Simulation summary

Rb3Pu3SnTe8 (R-3m) was studied in r²SCAN+rVV10, where its formation enthalpy equals -1.16 eV/atom.
Ni5Co4Cu3 (Pmm2) (15 GPa) was studied in r²SCAN, where its lattice parameter a equals 3.367 Å, its unit-cell parameter b equals 3.493 Å, its unit-cell edge length c equals 10.43 Å, its ρ_calc equals 9.745 g/cc, its average distance from each atom to its closest neighbor equals 2.410 Å and its d_min(Co–first shell) equals 2.396 Å.
Within HSE, Ga2In2PAs3 (Fmm2) is found to have a theoretical widest DOS gap near the Fermi level EF of 0.877 eV and a theoretical energy gap between occupied and unoccupied states of 0.877 eV.
Within HSE, interstitial lutetium in X1-Lu2SiO5 is found to have a charge-state transition level (2+/3+) referenced to the VBM of 4.12 eV, a charge-state transition level (2+/3+) under the CBM of 2.23 eV, a charge-state transition level (+/2+) referenced to the VBM of 5.19 eV, a charge-state transition level (+/2+) under the CBM of 1.16 eV, a charge-state transition level (0/+) referenced to the VBM of 5.68 eV and a charge-state transition level (0/+) under the CBM of 0.67 eV.
Ge2SiAs3 (C2/m) was studied in r²SCAN+rVV10, where its electron effective mass equals 0.45 m0.
Within r²SCAN, K2SnS3 (P-1) is found to have a magnetization M of 0.00 μB per atom.
Within r²SCAN, AuPd5Sc6 (Cmmm) is found to have a 11 component of the elastic stiffness tensor in Voigt notation of 176 GPa, a 12 component of the elastic stiffness tensor in Voigt notation of 88.7 GPa, a 13 component of the elastic stiffness tensor in Voigt notation of 97.8 GPa, a 22 component of the elastic stiffness tensor in Voigt notation of 174 GPa, a 23 component of the elastic stiffness tensor in Voigt notation of 96.6 GPa and a 33 component of the elastic stiffness tensor in Voigt notation of 164 GPa.
ordered AlP0.5As0.5 (R3m) was studied in GGA-PBEsol (remark: doubtful: it relaxed to a cell whose proportions differ from the given one's by over 8%), where its softest optical mode frequency at q = 0 (negative if unstable) equals 85.15 1/cm, its mean high-frequency relative permittivity equals 8.898, its long-wavelength index of refraction (isotropic average) equals 2.983 and its optical anisotropy Δn (ne − no) equals 0.001.
RhWV4 (C2/m) was studied in r²SCAN (remark: metallic, and in good metals electrons carry most of the heat), where its bulk-to-shear modulus ratio equals 2.44, its longitudinal sound velocity equals 6.09 km s⁻¹, its shear sound velocity equals 3.13 km s⁻¹, its average speed of sound equals 3.51 km s⁻¹, its ΘD equals 437 K and its minimal lattice thermal conductivity (k_min) equals 1.2 W/m-K.
Within r²SCAN+rVV10, Sn5Te6 (R-3m) is found to have a Bader volume averaged over Sn sites of 24.9 Å^3 and a Bader volume averaged over Te sites of 37.6 Å^3.
In7Te10 (R32) was studied in an optimally tuned hybrid (PBE-based, with a spin-orbit correction), where its theoretical direct–fundamental bandgap difference (optimally tuned hybrid functional) equals 0.00 eV.
SrHCl (P4/nmm) was studied in r²SCAN+rVV10, where its G-modulus equals 28 GPa and its Young's modulus E equals 69 GPa.